- O1 Ti2 Zn1 (No. 63): DFT-r2SCAN volume scaling exponent of the magnetic moment 3.73, inverse volume compressibility 156 GPa
- Cr2Ni9Zn (P4/mmm): DFT-r2SCAN volume scaling exponent of the magnetic moment 2.15, inverse volume compressibility 191 GPa
- Ba1 Ga2 Ir1 Mg1 (No. 123): DFT-r2SCAN volume scaling exponent of the magnetic moment 3.63, inverse volume compressibility 73.5 GPa
- Ga1 Mg1 Sc3 (No. 63): DFT-r2SCAN volume scaling exponent of the magnetic moment -0.18, inverse volume compressibility 64.5 GPa
- SnIrO4 (Cmmm): DFT-r2SCAN volume scaling exponent of the magnetic moment 0.45, inverse volume compressibility 230 GPa
- Al2 Co3 Nb1 (No. 123): DFT-r2SCAN volume scaling exponent of the magnetic moment 3.48, inverse volume compressibility 158 GPa
- Sc4CoNi3 (P4/mmm): DFT-r2SCAN volume scaling exponent of the magnetic moment 2.08, inverse volume compressibility 111 GPa
- Ge1 Ir1 Sr4 (No. 15): DFT-r2SCAN volume scaling exponent of the magnetic moment -1.53, inverse volume compressibility 26.9 GPa